Computed values

Cs2NpO4 in I4/mmm, temperature: 300 by Boltzmann equation in r2SCAN+U (remark: without scattering by spins) => average lattice thermal conductivity at room temperature from the Boltzmann transport equation with r2SCAN+U 4.39 W/(m K), r2SCAN+U phonon thermal conductivity at room temperature in the direction of poorest heat conduction 1.22 W/(m K), lattice thermal conductivity anisotropy κ_max/κ_min at room temperature (r2SCAN+U) 4.9